When SrAl2As2O7 in R32 is calculated with r2SCAN, the valence-band hole effective mass within the ab plane is 25 m₀ and the m*$_h$,∥c is 3.7 m₀.
We ran r2SCAN on TlC$_3$H$_2$S in P$\bar{1}$, #2 and found that its hole eff. mass (2° from bc-plane normal) is 0.67 m₀, its hole mass 10° off the ab-plane normal is 3.1 m₀ and its hole effective mass m$_h$* at 10° from [010] is 7.6 m₀.
We ran r²SCAN+rVV10 on C12H32Er2O22 in P-1 and found that its hole effective mass m$_h$* at 10° to the [111] axis is 2.8 m₀, its hole eff. mass (28° from bc-plane normal) is 16 m₀ and its hole effective mass m$_h$* at 5° to the [01$\bar{1}$] axis is 36 m₀.
We ran r2SCAN on V$_3$Mg$_4$LiO$_{12}$ in I$\bar{4}$2d, #122 and found that its valence-band hole effective mass within the ab plane is 10 m₀.
When Au$_2$CsF$_7$ in C2/c, #15 is calculated with r2SCAN, the hole effective mass along the b axis is 3.9 m₀, the hole effective mass at 17° from the c axis is 6.5 m₀ and the hole eff. mass (17° from bc-plane normal) is 20 m₀.
When Ba$_2$KIO$_6$ in R$\bar{3}$, #148 is calculated with r2SCAN, the valence-band hole effective mass within the ab plane is 4.3 m₀ and the m*$_h$,∥c is 4.0 m₀.
When Sr$_2$SiF$_8$ in C2/m, #12 is calculated with r2SCAN, the m*$_h$,∥c is 1.3 m₀.
When C$_{16}$H$_{12}$F$_4$N$_2$ in P2$_1$/c, #14 is calculated with r²SCAN+rVV10, the hole effective mass at 6° from the c axis is 1.0 m₀ and the hole eff. mass (6° from bc-plane normal) is 13 m₀.
We ran r2SCAN on Np$_2$ScLi$_3$Se$_6$ in C2/m, #12 and found that its valence-band hole effective mass at an angle of 9° to a is 0.60 m₀, its hole mass 9° off the ab-plane normal is 1.8 m₀ and its hole effective mass along the b axis is 2.1 m₀.
When Rb3La2InO6 in C2/m is calculated with r2SCAN, the valence-band hole effective mass at an angle of 4° to a is 2.0 m₀, the hole effective mass along the b axis is 2.5 m₀ and the hole mass 4° off the ab-plane normal is 7.7 m₀.
We ran r²SCAN+rVV10 on BiPCl in C2/m, #12 and found that its valence-band hole effective mass at an angle of 2° to a is 0.31 m₀, its hole effective mass along the b axis is 1.2 m₀ and its hole mass 2° off the ab-plane normal is 1.7 m₀.
We ran r2SCAN on CeLiKO$_3$ in P2$_1$/m, #11 and found that its effective mass of holes in the [101] direction is 4.7 m₀, its hole effective mass along the b axis is 5.9 m₀ and its effective mass of holes in the [10$\bar{1}$] direction is 34 m₀.
We ran r²SCAN+rVV10 on SnAg$_2$SiTe$_4$ in Fmm2, #42 and found that its hole effective mass along the b axis is 0.19 m₀, its hole effective mass along the a axis is 0.44 m₀ and its m*$_h$,∥c is 0.59 m₀.
We ran r2SCAN on Ta2O5 in C2 and found that its hole eff. mass (4° from bc-plane normal) is 0.46 m₀, its hole effective mass at 4° from the c axis is 2.4 m₀ and its hole effective mass along the b axis is 4.4 m₀.
We ran r²SCAN+U on PbIn2CrF8 in P-1 and found that its hole effective mass at 2° from the c axis is 15 m₀, its hole effective mass m$_h$* at 8° to the [110] axis is 30 m₀ and its hole effective mass m$_h$* at 4° to the [1$\bar{1}$0] axis is 41 m₀.
We ran r²SCAN+rVV10 on ThPoO in P4/nmm and found that its valence-band hole effective mass within the ab plane is 0.27 m₀ and its m*$_h$,∥c is 1.2 m₀.
When AuRbBr$_2$Cl in C2/m, #12 is calculated with r²SCAN+rVV10, the hole effective mass along the b axis is 0.15 m₀, the hole effective mass at 5° from the c axis is 0.27 m₀ and the hole eff. mass (5° from bc-plane normal) is 1.3 m₀.
We ran r²SCAN+rVV10 on ZnRb$_2$GeSe$_4$ in I$\bar{4}$2m, #121 and found that its valence-band hole effective mass within the ab plane is 0.97 m₀ and its m*$_h$,∥c is 1.2 m₀.
We ran r²SCAN+rVV10 on Na3Mg2PaTe6 in C2/m and found that its hole effective mass along the b axis is 0.57 m₀, its valence-band hole effective mass at an angle of 9° to a is 0.81 m₀ and its hole mass 9° off the ab-plane normal is 2.7 m₀.
We ran r²SCAN+rVV10 on TmPm$_3$Rb$_4$S$_8$ in R$\bar{3}$m, #166 and found that its valence-band hole effective mass within the ab plane is 0.64 m₀ and its m*$_h$,∥c is 4.0 m₀.
When PtSe$_2$Cl$_2$ in C2/m, #12 is calculated with r²SCAN+rVV10, the hole effective mass along the b axis is 0.40 m₀, the m*$_h$,∥c is 0.72 m₀ and the hole effective mass perpendicular to the bc plane is 4.8 m₀.
We ran r²SCAN+rVV10 on C$_{10}$H$_{18}$CuN$_4$O$_{14}$P$_4$ in P$\bar{1}$, #2 and found that its hole effective mass m$_h$* at 19° to the [1$\bar{1}$$\bar{1}$] axis is 7.2 m₀ and its hole effective mass m$_h$* at 10° to the [01$\bar{1}$] axis is 12 m₀.
When C$_3$H$_{16}$As$_2$N$_2$O$_8$ in C2/c, #15 is calculated with r²SCAN+rVV10, the hole effective mass at 17° from the c axis is 25 m₀ and the hole effective mass along the b axis is 43 m₀.
When PbCuTe2O7 in Pbcm is calculated with r2SCAN, the hole effective mass along the a axis is 1.6 m₀ and the m*$_h$,∥c is 13 m₀.